## monoclinic Pt5Ga (space group C2/m)
r²SCAN results
C46: -10.1 GPa

## orthorhombic Ca2CuO3 (space group Immm)
PBE+D3, Reuss's bound, as under hydrostatic pressure results
B0: 114 GPa